DFT results

Within r²SCAN+rVV10, the (010) facet of CaB2C6 (Fmm2) is found to have a surface energy γ of 1.11 J/m². Within r²SCAN+rVV10, MnZrSe3 (P21/m) is found to have a B/G ratio of 1.94, a longitudinal sound velocity v_L of 3.91 km s⁻¹, a speed of sound (transverse waves) of 2.16 km s⁻¹, a Debye sound velocity v_D of 2.40 km s⁻¹, a Debye temp. of 251 K and a lower limit of lattice thermal conductivity of 0.56 W/(m·K). Sc4Ir3Al (P4/mmm) was studied in r²SCAN, where its intensity reflection coefficient at 450 nm equals 32 %, its intensity reflection coefficient at 550 nm equals 43 %, its intensity reflection coefficient at 633 nm equals 56 % and its intensity reflection coefficient at 650 nm equals 57 %. The (100) facet of Sr2CuOsO6 (I4/m) (5.3 Å film) was studied in HSE (remark: doubtful: it includes the strain energy of another functional's geometry), where its surface energy γ equals 0.69 J/m². Within r²SCAN, La3Zn2Si2 (Immm) is found to have a shear modulus G of 41.9 GPa, a Young's modulus (Y) of 104 GPa, a Poisson ratio (ν) of 0.24, a crystal density of 5.73 g cm⁻³, a bulk modulus of 65.5 GPa and an elastic anisotropy (universal index) of 0.16. Within r²SCAN+rVV10, C12H14ClN5O4 (P-1) is found to have an occupation n_2p per N atom of 3.6, an occupied N 2p band center relative to the valence band maximum of -4.66 eV, an occupation n_3p per Cl atom of 5.0 and an occupied Cl 3p band center relative to the valence band maximum of -3.75 eV. Within DD-RSH-CAM, Al_Mg in SrMg2N2 (P-3m1) is found to have an E(0/+) - E_VBM of 3.32 eV and an E_CBM - E(0/+) of 0.01 eV. LaNiSn3 (Pmn2_1) was studied in r²SCAN, where its average Bader charge of La equals 1.41 e, its average Bader charge of Ni equals -0.63 e and its average Bader charge of Sn equals -0.26 e. Within r²SCAN+rVV10, K5CuO2S (P4/mmm) is found to have a zz component of the Cu electric-field-gradient tensor in its principal axis system of -9.94 ×10²¹ V/m², an asymmetry parameter of the electric field gradient at Cu of 0.00, a magnitude of C_Q(Cu) of 52.9 MHz, a highest Cu NQR frequency of 26.5 MHz, a zz component of the O electric-field-gradient tensor in its principal axis system of 5.66 ×10²¹ V/m² and an asymmetry parameter of the electric field gradient at O of 0.00. Within r²SCAN, the (011) facet of BaPdSi2 (Pmmn) (terminated by Ba over Si) is found to have an electron work function of 2.78 eV. Within r²SCAN+U, Sr2La2CuMnO8 (C2/m) is found to have a conduction-band effective mass along b of 0.34 m_0, an electron mass 2° off the c-axis of 1.6 m_0 and a m_e* at 2° from the (100) plane normal of 22 m_0. Within r²SCAN+U, CeYAc2O6 (P2_1/c) is found to have an energy above the ground-state hull of 25 meV per atom and a crystal density of 7.68 g cm⁻³. Within r²SCAN, Sc2Pt4ZnSi3 (P-4m2) is found to have a DOS at the Fermi level of 0.58 per eV per atom. Within r²SCAN+rVV10, I4/mmm MoSi2(001) on Ibam Ba2ZnBi2(010) is found to have a shortest nearest-neighbour distance across the interface of 2.84 Å and an interface dipole barrier of 1.88 eV. Within r²SCAN+U, BaSmCuO2(BO3) (P4bm) (remark: 4f levels left out) is found to have a theoretical VBM–CBM gap of 1.32 eV. Within r²SCAN, the (311) facet of MgRhIn2 (Fm-3m) is found to have a surface energy γ of 0.32 J/m².